{"compound": "KPF6", "space_group": "R-3, rhombohedral", "method": "MS-B86bl", "remark": "doubtful", "formation energy per atom [eV atom⁻¹]": -2.64, "lab value": "KPF6 (phase not stated): formation enthalpy = -2350.6 kJ/mol"}
{"compound": "P63/mmc AlTi4N3(0001) on Pca21 ZrO2(100), fit 4", "method": "r2SCAN+rVV10", "remark": "this method failed a lab check: work of separation", "work of interfacial separation [J m⁻²]": 2.88}
{"compound": "LuZrZnCd", "space_group": "I4/mmm", "method": "HSE06", "lowest zone-centre optic mode frequency (negative when imaginary) [cm-1]": 78.98}
{"compound": "TaAu", "space_group": "P4/nmm, tetragonal", "method": "TM", "calculated energy band gap [eV]": 0.00}
{"compound": "MgZrN2", "space_group": "I41/amd", "system": "-3% biaxial strain in the (001) plane", "method": "LDA", "calculated E_g (direct) [eV]": 0.521}
{"compound": "CrO(PO4)", "space_group": "Pnma, orthorhombic", "method": "r2SCAN+U and HSE06", "high-frequency dielectric constant ε_∞": 3.54, "ionic permittivity": 3.54, "refractive index": 1.88, "linear birefringence": 0.172, "sub-gap reflectivity R": 0.093, "electronic polarisability [Å³ per formula unit]": 9.18}
{"compound": "CePt3Al5", "space_group": "Pnma, orthorhombic", "method": "r2SCAN", "magnetic moment [μB/atom]": 0.00}
{"compound": "Ca3AtO6", "space_group": "R-3", "method": "r2SCAN", "distance to the convex hull [meV per atom]": 0.0, "density ρ [g/cm3]": 4.66, "spin-orbit-corrected formation energy per atom [eV atom⁻¹]": -2.117}
{"compound": "ScN(100)/Si(111) interface", "method": "r2SCAN+rVV10", "smallest cross-interface atomic separation [Å]": 1.79}
{"compound": "Mg2GeS4", "space_group": "Pnma", "method": "r2SCAN", "per-axis rms displacement of Mg atoms from equilibrium at 298 K [Å]": 0.106, "per-axis rms displacement of Ge atoms from equilibrium at 298 K [Å]": 0.085, "per-axis rms displacement of S atoms from equilibrium at 298 K [Å]": 0.093}
{"compound": "AgMg2InTe4", "space_group": "I-42m", "system": "Sm on Ag's site, in the growth that favours it most", "method": "r2SCAN+rVV10 with HSE06 band edges", "remark": "further charges may be stable", "formation energy E_f of the defect with charge +2 for a Fermi level at the top of the valence band [eV]": 0.07, "formation energy E_f of the defect with charge +1 for a Fermi level at the top of the valence band [eV]": 1.52, "formation energy E_f of the defect with charge 0 for a Fermi level at the top of the valence band [eV]": 3.40}
{"compound": "BaCu8Mg2V6O26", "space_group": "Pm", "method": "r2SCAN+U", "magnetic moment [μB/atom]": 0.00}
{"compound": "BaCoGe2", "space_group": "Cmcm, orthorhombic", "method": "r2SCAN", "single-crystal elastic constant C11 [GPa]": 72.9, "single-crystal elastic constant C12 [GPa]": 33.5, "single-crystal elastic constant C13 [GPa]": 43.1, "single-crystal elastic constant C22 [GPa]": 99.4, "single-crystal elastic constant C23 [GPa]": 47.8, "single-crystal elastic constant C33 [GPa]": 108}
{"compound": "CsNpV2O8", "space_group": "C2/m", "method": "r2SCAN shifted to the HSE06 gap", "calculated onset–gap separation (E_onset − E_gap) [eV]": 0.00, "absorption threshold for vertical transitions at α = 10 μm⁻¹ [eV]": 4.35, "direct contribution to the absorption coefficient at 589 nm [per μm]": 0.00, "photovoltaic efficiency limit of a 0.5 μm film from direct optical transitions [%]": 9.9}
{"compound": "In2AlP2As", "space_group": "I4/mmm, tetragonal", "method": "optB88-vdW", "calculated energy band gap [eV]": 0.00}
{"compound": "In0.5625Ga0.4375As/Al0.75Ga0.25As0.5625Sb0.4375 on InP(001)", "method": "HSE06 + SOC", "conduction band offset of Al0.75Ga0.25As0.5625Sb0.4375 with respect to In0.5625Ga0.4375As [eV]": 0.946, "valence band offset of In0.5625Ga0.4375As with respect to Al0.75Ga0.25As0.5625Sb0.4375 [eV]": -0.00328, "calculated bandgap of In0.5625Ga0.4375As [eV]": 0.601, "calculated bandgap of Al0.75Ga0.25As0.5625Sb0.4375 [eV]": 1.54}